DFT results

[r²SCAN+rVV10] monoclinic Cs6AgI5 in C2/m: principal component of the electric field gradient at the silver site = -0.03 ×10²¹ V/m², ηQ(Ag) = 0.80
[DD-RSH-CAM] monoclinic K2LaYO4 in P2/m, under +3.38% shear between [010] and [001] (remark: doubtful: differences from other cells or methods may come from unequal k-meshes, smearings or other settings): theoretical band gap = 6.84 eV